With PBEsol+DMFT at 600 K, we obtain for Ti4CN3 (Pm-3m) a DMFT magnetic-ion character of the band-edge states (lesser of the two edge values, 0 if there is no gap or a broad band defines it) of 0.00 %.
Calculations on MgTi₃N (Pm-3m) with r2SCAN+DMFT at 600 K with a fixed double counting yield a DMFT magnetic-ion character of the band-edge states (lesser of the two edge values, 0 if there is no gap or a broad band defines it) of 0.00 %.
With PBEsol+DMFT at 600 K with U = 7.2 eV and a fixed double counting, we obtain for NiPd₆InTe (C2/m) (u: 7.2, double counting: fixed, bands: pbesol, kelvin: 600) a DMFT magnetic-ion character of the band-edge states (lesser of the two edge values, 0 if there is no gap or a broad band defines it) of 0.00 %.
With PBEsol+DMFT at 600 K with no U on the anions, we obtain for Cu₃(AsO₄)₂ (P-1) (double counting: following, bands: pbesol, kelvin: 600) a DMFT magnetic-ion character of the band-edge states (lesser of the two edge values, 0 if there is no gap or a broad band defines it) of 38 %.
Calculations on Co₂₁Sn₂B₆ (Fm-3m) with r2SCAN+DMFT at 600 K with a fixed double counting yield a DMFT magnetic-ion character of the band-edge states (lesser of the two edge values, 0 if there is no gap or a broad band defines it) of 0.00 % and an average long-lived magnetic moment of the Co atoms from DMFT of 0.34 μ_B.
Calculations on FeCo₄Al₃ (Im-3m) (double counting: fixed, kelvin: 600) with r2SCAN+DMFT at 600 K with a fixed double counting yield a DMFT magnetic-ion character of the band-edge states (lesser of the two edge values, 0 if there is no gap or a broad band defines it) of 0.00 %.
With PBEsol+DMFT at 600 K with a fixed double counting, we obtain for Pd₅Te₂ (C2/m) a DMFT magnetic-ion character of the band-edge states (lesser of the two edge values, 0 if there is no gap or a broad band defines it) of 0.00 %.
Calculations on Ba3Nb5O15 (P4/mbm) with r2SCAN+DMFT at 600 K yield a DMFT magnetic-ion character of the band-edge states (lesser of the two edge values, 0 if there is no gap or a broad band defines it) of 0.00 %.
Calculations on Zr₂Mo₂C₃ (C2/m) (double counting: fixed, bands: pbesol, kelvin: 600) with PBEsol+DMFT at 600 K with a fixed double counting yield a DMFT magnetic-ion character of the band-edge states (lesser of the two edge values, 0 if there is no gap or a broad band defines it) of 0.00 %.
Calculations on Cr5B2As (I4/mcm) (u: 6.7, j: 0.76, double counting: fixed, bands: r2scan, kelvin: 600) with r2SCAN+DMFT at 600 K with U = 6.7 eV, J = 0.76 eV and a fixed double counting yield a DMFT magnetic-ion character of the band-edge states (lesser of the two edge values, 0 if there is no gap or a broad band defines it) of 0.00 %.
Calculations on Ti₁₁Co₂NiC₁₁ (P4/mmm) (double counting: fixed, bands: pbesol, kelvin: 600) with PBEsol+DMFT at 600 K with a fixed double counting yield a DMFT magnetic-ion character of the band-edge states (lesser of the two edge values, 0 if there is no gap or a broad band defines it) of 0.00 %.
With r2SCAN+DMFT at 600 K, we obtain for VO₂ (P4/nmm) (double counting: following, bands: r2scan, kelvin: 600) a DMFT magnetic-ion character of the band-edge states (lesser of the two edge values, 0 if there is no gap or a broad band defines it) of 88 %.